{"compound": "AgBiO3", "space_group": "R-3", "method": "HSE06", "cell volume (hexagonal axes, Z = 6) [Å³]": 451.8, "volume per atom [Å³]": 15.06}
{"compound": "monoclinic Co₃NiB₄", "space_group": "Cm", "method": "SevenNet-l3i5 (machine-learned potential)", "cell volume [Å³]": 125.4, "number of atoms in the cell": 16}
{"compound": "cubic Sc₂PdAu", "space_group": "Fm3̄m", "method": "r²SCAN", "cell volume [Å³]": 298.1, "number of formula units Z": 4}
{"compound": "orthorhombic GaZrSe", "space_group": "Pnma", "method": "r²SCAN+rVV10", "cell volume (12 atoms) [Å³]": 230.6}
{"compound": "tetragonal Pb₂InNbO₆", "space_group": "P4/mmm", "method": "LDA", "cell volume (10 atoms) [Å³]": 134.0}
{"compound": "monoclinic Ag₃LaGa₂O₆", "space_group": "C2/m", "method": "PBEsol", "cell volume [Å³]": 331.0, "number of atoms in the cell": 24, "volume per atom [Å³]": 13.79}
{"compound": "RbLi2Bi", "space_group": "Pmmn", "method": "SevenNet-0 (machine-learned potential)", "cell volume (8 atoms) [Å³]": 246.8, "volume per atom [Å³]": 30.85}
{"compound": "monoclinic Hf₄N₃", "space_group": "C2/m", "method": "r²SCAN", "cell volume [Å³]": 185.5, "number of atoms in the cell": 14}
{"compound": "PtO2", "space_group": "Pnnm", "method": "r²SCAN", "cell volume (18 atoms) [Å³]": 208.8}
{"compound": "tetragonal LiAgBr₂", "space_group": "P4/mmm", "method": "r²SCAN", "cell volume [Å³]": 92.52, "number of atoms in the cell": 4, "volume per atom [Å³]": 23.13}
{"compound": "orthorhombic Ag₂BaTe₂", "space_group": "Pnma", "method": "PBE", "cell volume (Z = 4) [Å³]": 614.6}
{"compound": "hexagonal ZrAuIn", "space_group": "P6̄m2", "method": "rev-vdW-DF2", "cell volume (Z = 1) [Å³]": 60.72}
{"compound": "tetragonal BiZnAlSe₄", "space_group": "P4/nnc", "method": "r²SCAN+rVV10", "cell volume [Å³]": 684.9, "number of atoms in the cell": 28}
{"compound": "tetragonal ZrTi₄N₅", "space_group": "I4/mmm", "method": "PBE", "cell volume [Å³]": 203.8, "number of atoms in the cell": 20}
{"compound": "tetragonal TaAl₈", "space_group": "I4/mmm", "method": "EAM (force field)", "cell volume (Z = 2) [Å³]": 296.0, "volume per atom [Å³]": 16.44}
{"compound": "trigonal CuSb₂GaSe₅", "space_group": "P3m1", "method": "optB88-vdW", "cell volume (9 atoms) [Å³]": 218.2}
{"compound": "Sc2Ti2O7", "space_group": "C2/m", "method": "PBE0", "cell volume [Å³]": 286.7, "number of formula units Z": 2, "volume per atom [Å³]": 13.03}
{"compound": "trigonal SrLaPd₂P₂", "space_group": "P3̄m1", "method": "r²SCAN", "cell volume [Å³]": 129.5, "number of atoms in the cell": 6}
{"compound": "tetragonal MgNiPCl", "space_group": "I4̄m2", "method": "MACE-MPA-0 (machine-learned potential)", "cell volume (16 atoms) [Å³]": 293.3}
{"compound": "tetragonal Na₂Ag₂Cl₃Br", "space_group": "P4/mmm", "method": "r²SCAN-L", "cell volume (8 atoms) [Å³]": 178.6, "volume per atom [Å³]": 22.32}
{"compound": "Hf2ScRh2In3", "space_group": "Ama2", "method": "r²SCAN", "cell volume (Z = 4) [Å³]": 628.0, "volume per atom [Å³]": 19.62}
{"compound": "orthorhombic ZrVMn", "space_group": "Imma", "method": "PBE", "cell volume [Å³]": 185.0, "number of atoms in the cell": 12}
{"compound": "1T''-NbTe₂", "method": "rev-vdW-DF2", "cell volume (Z = 6) [Å³]": 472.1, "volume per atom [Å³]": 26.23}
{"compound": "rhombohedral Lu₂ZnTiO₆", "space_group": "R3", "method": "r²SCAN", "cell volume (hexagonal axes, Z = 3) [Å³]": 355.8, "volume per atom [Å³]": 11.86}
{"compound": "Pb4Sn2Se5Te", "space_group": "P3m1", "method": "CAM-B3LYP+SOC", "remark": "doubtful: it relaxed to a cell whose proportions differ from the given one's by over 8%", "cell volume (12 atoms) [Å³]": 393.8, "volume per atom [Å³]": 32.82}
{"compound": "cubic TaNb", "space_group": "Pm3̄m", "method": "PW91", "cell volume [Å³]": 36.69, "number of atoms in the cell": 2, "volume per atom [Å³]": 18.35}
{"compound": "LaBiAl2O6", "space_group": "I-42m", "method": "SevenNet-l3i5+D3(BJ) (machine-learned potential)", "cell volume (20 atoms) [Å³]": 216.3}
{"compound": "SrLaAgS3", "space_group": "C2/m", "method": "PET-OMAD-S (machine-learned potential)", "cell volume [Å³]": 582.3, "number of formula units Z": 4, "volume per atom [Å³]": 24.26}
{"compound": "monoclinic YCu₂O₄", "space_group": "C2/c", "method": "r²SCAN+U", "cell volume (Z = 4) [Å³]": 304.4}
{"compound": "hexagonal TiPtGe", "space_group": "P6₃mc", "method": "PET-OMAD-S (machine-learned potential)", "cell volume [Å³]": 95.28, "number of formula units Z": 2}
{"compound": "CrCoAs", "space_group": "P-62m", "method": "r²SCAN", "cell volume [Å³]": 119.7, "number of atoms in the cell": 9}
{"compound": "tetragonal BaSrCuWO₆", "space_group": "I4̄", "method": "PBE", "cell volume [Å³]": 268.6, "number of atoms in the cell": 20, "volume per atom [Å³]": 13.43}